Computed values

rhombohedral MgPb3S3Se (R3m, rhombohedral) by r2SCAN+rVV10+SOC → V/N 24.6 Å³/atom
8H-SZn, (21-30) surface, SZn (out of Zn3S3) termination above Zn2S2 (out of Zn3S3) and Zn2S2 by r2SCAN → specific surface energy 0.64 J m⁻²
orthorhombic S2SeZn3 (Cmc21, orthorhombic) by PBEsol → lowest ω_opt(Γ) (< 0 if imaginary) 61.76 cm⁻¹, directionally averaged lattice thermal conductivity κL at 300 K 18.41 W/m-K, Tr(κL)/3 at 300 K with zero isotopic mass variance 19.52 W/m-K
monoclinic ordered BaZn1.5Cd0.5O3 (C2, monoclinic) by WC → me* 0.27 m_e
Ca2YGa6 (P6/mmm) by r2SCAN → V/N 22.1 Å³/atom
orthorhombic F6Hg2MoTl (Immm, orthorhombic) by HSE06 → computed bandgap 1.64 eV
orthorhombic BaHgS4Sn (Ama2, orthorhombic) by r2SCAN+rVV10 → 5p-projected electron count per Sn site in the occupied bands 2.0, 3p-projected electron count per S site in the occupied bands 4.9, VBM-referenced center of mass of the occupied S 3p partial DOS -1.77 eV
AuBe5-type Cu5Lu by r2SCAN+SOC → V/N 13.7 Å³/atom
cubic AgHfZn2 (Fm-3m, cubic) by r2SCAN+SOC → V/N 16.3 Å³/atom
monoclinic Br4CrLi (P2/m, monoclinic) by r2SCAN+U+rVV10 → rms atomic displacement of lithium per Cartesian direction at 0 K 0.101 Å, rms atomic displacement of chromium per Cartesian direction at 0 K 0.044 Å, rms atomic displacement of bromine per Cartesian direction at 0 K 0.047 Å
orthorhombic KNaS (Pnma, orthorhombic), electrons as charge carriers by r2SCAN + SOC → maximum power factor divided by relaxation time at 300 K 2.3 ×10¹⁰ W/(m K² s), maximum power factor divided by relaxation time at 600 K 6.3 ×10¹⁰ W/(m K² s), maximum power factor divided by relaxation time at 900 K 11 ×10¹⁰ W/(m K² s)
Ge0.867Zn0.133Te (R3m), random alloy by r2SCAN+rVV10 → formation enthalpy -0.07 eV/atom
monoclinic Ag2S3Si (P21/c, monoclinic) by r2SCAN → mean force-constant self-term for Ag 41 N/m, mean force-constant self-term for Si 295 N/m, mean force-constant self-term for S 154 N/m
Sr5Ca3Si4 (Pm) by HSE06 + SOC → Seebeck coefficient along the maximum-conductivity direction at zero doping and T = 600 K -549 uV/K, Seebeck coefficient along the maximum-conductivity direction at zero doping and T = 900 K -388 uV/K, S (undoped, second-best conducting axis, 600 K) 220 uV/K, 600 K undoped thermopower along the axis of third-highest σ -659 uV/K, 900 K undoped thermopower along the axis of third-highest σ -484 uV/K
monoclinic Cd3Cu2Y4 (P2/m, monoclinic) by r2SCAN → total magnetic moment per atom 0.00 Bohr magnetons per atom
Ag3NbSe2S2 (Cmm2) by r2SCAN + SOC → intrinsic conductivity per unit relaxation time (σ/τ) at T = 900 K 0.00041 ×10¹⁸ per Ω m s